Crystal & Space group & Method & Debye temperature (elastic) [K] \\
\hline
MgSc$_{2}$Zr & P4/mmm & PBEsol & 339.0 \\